Calculated properties

When KTlIn2Te4 in I422, #97 is calculated with r2SCAN+rVV10, the effective mass of electrons is 0.30 m_0.